Eliashberg theory (on r²SCAN's linear response, with PBEsol's spin-orbit correction) gives In$_{4}$SbSe$_{3}$ in #139 a ξ$_{clean}$ (r²SCAN, incl. spin-orbit coupling correction, if any) of 167 nm, a λ⟨ω²⟩ (r2SCAN, with any SOC correction) of 97 meV² and an α²F-weighted log-average phonon energy from r2SCAN, including any correction for SOC of 10.0 meV.